Simulation summary

PtSnHfS2Se4 (Cm) by rev-vdW-DF2 → volume 23 Å³ per atom
LaAu2 (I41/amd) by DFT-r2SCAN → interband ε2 (0.5 eV) 87, interband ε2 (0.75 eV) 43, interband ε2 (1 eV) 30, interband ε2 (1.25 eV) 20, interband ε2 (1.5 eV) 14, interband ε2 (2 eV) 13
ZnS (P3m1), -0.8% (11-20) biaxial strain by DFT-PBEsol → mean electron effective mass 0.17 electron masses [observed: unstrained ZnS (phase not stated): electron mass = 0.28 m_e (300 K)]
RbKCl2F2 (Cmcm) by r²SCAN+D4 → volume 23 Å³ per atom
AgZr6As2 (P-62m) by DFT-r2SCAN → interband ε2 (0.5 eV) 46, interband ε2 (0.75 eV) 26, interband ε2 (1 eV) 30, interband ε2 (1.25 eV) 35, interband ε2 (1.5 eV) 27, interband ε2 (2 eV) 23
CdMgGe2As4 (I-4), iron at an interstitial site by the study of a defect (r²SCAN+rVV10, against HSE06's band edges) → defect's formation energy in mid-gap, under the growth that favours it 2.26 eV, interstitial's formation energy in mid-gap, from its element 1.88 eV
In3Te (R-3m) by r²SCAN+rVV10 → net magnetic moment 0.0 μB per atom
Zn2Au2AgY (P-3m1) by DFT-r2SCAN → formation energy -0.5 eV per atom
MnYCsTe3 (Cmcm) by DFT-r2SCAN → Neel temperature 94 K, mean field temperature 192 K, Curie Weiss temperature -230 K, magnon bandwidth 23 meV, fastest magnon speed 15 km/s
AlPdRhZr (I-4m2) by DFT-r2SCAN → field gradient Vzz (Pd) -3.58 ×10²¹ V/m², field gradient's asymmetry (Pd) 0.00, quadrupole coupling size (Pd) 57.1 MHz, highest NQR line (Pd) 17.1 MHz, field gradient Vzz (Al) 0.45 ×10²¹ V/m², field gradient's asymmetry (Al) 0.00
CsBrF6 (R-3), (21-31) face by r²SCAN+rVV10 → surface energy 0.2 J/m²
ordered MgSe0.25Te0.75 (R3m), -2.4% (0001) biaxial strain by G0W0+BSE → refractive index at 589 nm with excitons 2.416
BiEr2Na3Te6 (C2/m) by r²SCAN+rVV10 → electron density of states mass 1.3 m_e, effective density of conduction states at 300 K 3.9e+19 per cm³, distance to the next conduction band 0.07 eV, hole mass 1.3 m_e, hole density of states mass 2.2 m_e, effective density of valence states at 300 K 8e+19 per cm³
SrS3 (P-42_1m), electrons as charge carriers by r²SCAN with spin–orbit coupling → highest power factor over relaxation time (with a coefficient of at least 100 microvolt per K, 300 K) 14 ×10¹⁰ W/(m K² s)
ZnTe by r²SCAN+rVV10 → density 5.70 g/cm³, energy above competing phases -363 meV/atom, cohesive energy 2.63 eV/atom [observed: density = 5.65 g/cm³ (zincblende, 300 K), cohesive energy = 2.4 eV per atom]
Sc2AlSi (Amm2) by G0W0@r²SCAN → lifetime of electrons at 2 eV by G0W0 4.3 fs, inelastic mean free path of electrons at 2 eV by G0W0 1.5 nm, inelastic mean free path of electrons at 5 eV by G0W0 0.4 nm, lifetime of holes at 2 eV by G0W0 3.7 fs, inelastic mean free path of holes at 2 eV by G0W0 1.6 nm
BaCaFe4O7 (Cc), double counting: fixed, bands: pbesol, kelvin: 600 by PBEsol+DMFT at 600 K with a fixed double counting → magnetic ions' share of the states at the poorer edge of the gap by DMFT, taken as 0 if there is no gap or a wide band sets it 0.00 %
UCr2Al20 (Fd-3m), (100) surface, ending in half a plane of Al over 2 Al by DFT-r2SCAN → work function 4.1 eV
C11H7ClFN3O (P-1) by r²SCAN+rVV10 → theoretical band gap 3.0 eV
AlFeMn2O6 (P1) by r²SCAN+U → elastic constant (C44) 66.0 GPa, elastic constant (C55) 93.3 GPa, elastic constant (C66) 67.2 GPa, elastic constant (C14) 32.8 GPa, elastic constant (C15) 8.9 GPa, elastic constant (C16) 0.0 GPa
SrCoAsO6 (P312) by DFT-PBEsol → bulk modulus 116 GPa
C3H6AgClN4 (Pnma) by r²SCAN+rVV10 → bulk over shear modulus 2.19, longitudinal sound speed 3.46 km/s, transverse sound speed 1.85 km/s, mean sound speed 2.06 km/s, Debye temperature 279 K, minimum lattice thermal conductivity 0.82 W/(m K)
GaCuMg2Se4 (Aem2) by DFT-r2SCAN → volume 24 Å³ per atom
Ag3BaSb2 (C2/m) by r²SCAN+rVV10 → states at the Fermi level 0.22 per eV per atom